crystal; symmetry; method; interband ε2 (0.5 eV); interband ε2 (0.75 eV); interband ε2 (1 eV); interband ε2 (1.25 eV); interband ε2 (1.5 eV); interband ε2 (2 eV)
Ga4AgPt3La2; P-4m2; r²SCAN; 97; 58; 39; 29; 20; 12
WNi2Ru; P4/mmm; r²SCAN; 71; 54; 57; 71; 55; 44